Zr2Ti3Cu2 (R3m) / r²SCAN / g(EF) 0.67 per eV per atom
Zr4PtZn3 (Pmm2) / r²SCAN / g(EF) 0.75 per eV per atom
hexagonal Mg5Y (#189) / r²SCAN / g(EF) 0.50 per eV per atom
HfNi4Al8 (I4/mmm) / r²SCAN / g(EF) 0.43 per eV per atom
monoclinic Al2AuCu3 (#12) / r²SCAN / g(EF) 0.22 per eV per atom
orthorhombic Sn3Te2Se (#71) / r2SCAN+rVV10 / g(EF) 0.009 per eV per atom
tetragonal Al6AuCuY2 (#99) / r²SCAN / g(EF) 0.25 per eV per atom
orthorhombic Cu4La3 (#63) / r²SCAN / g(EF) 0.82 per eV per atom
tetragonal Ir5Mg2SiB2 (#127) / r²SCAN / g(EF) 0.12 per eV per atom
La4RhPS2 (P2/m) / r2SCAN+rVV10 / g(EF) 0.76 per eV per atom
monoclinic GaPd2As (#14) / r²SCAN / g(EF) 0.26 per eV per atom
hexagonal Zn4PtRhSi2 (#187) / r²SCAN / g(EF) 0.15 per eV per atom
monoclinic Ga3Co2Ca3 (#12) / r²SCAN / g(EF) 0.44 per eV per atom
monoclinic GaNi2Sc2 (#15) / r²SCAN / g(EF) 0.64 per eV per atom
Y4Pd15Bi (P4/mmm) / r²SCAN / g(EF) 0.24 per eV per atom
orthorhombic RhZr2Sc (#71) / r²SCAN / g(EF) 0.80 per eV per atom